{"formula": "ScB3(11-22) slab", "sg": "P6/mmm, no. 191", "xc": "DFT (r2SCAN)", "surface energy [J/m2]": 1.5}
{"formula": "post-perovskite MgGeO3", "case": "hole carriers", "xc": "r2SCAN+SOC", "highest power factor over relaxation time (300 K) [×10¹⁰ W/(m K² s)]": 34, "highest power factor over relaxation time (600 K) [×10¹⁰ W/(m K² s)]": 66, "highest power factor over relaxation time (900 K) [×10¹⁰ W/(m K² s)]": 76}
{"formula": "HgIn4Se3", "sg": "Pmn21, no. 31", "xc": "HSEsol", "net moment [μB/atom]": 0.0}
{"formula": "Nb5Ni(100) slab", "sg": "Cmmm, no. 65", "case": "9.1-Å-thick slab", "xc": "r2SCAN+rVV10", "work function [eV]": 4.5}